Calculated properties

1. monoclinic C16H28N2O2Hg (space group C2): r²SCAN+rVV10 ΔH_f -0.19 eV atom⁻¹
2. orthorhombic Ca3InP3 (space group Pnma), V(P) center, site 4c at 0.25 0.25 0.63, in the growth that favours it most: r²SCAN with HSE06 band edges (remark: further charges may be stable) E_form at the VBM (q = +3) -0.07 eV, E_form at the VBM (q = +2) 0.21 eV, E_form at the VBM (q = +1) 0.24 eV, E_form at the VBM (q = 0) 1.87 eV, E_form at the VBM (q = -1) 4.04 eV
3. cubic Ru2AlSn (space group Fm-3m), tin-119 Mössbauer spectra: DFT (r2SCAN) isomer shift at Sn nuclei (CaSnO3 or SnO2 standard) 1.07 mm/s, ΔE_Q(Sn) 0.00 mm/s
4. tetragonal La3Cu2 (space group I4/mmm): TASK density of states within about 0.2 eV of the Fermi energy 0.901 states/eV per atom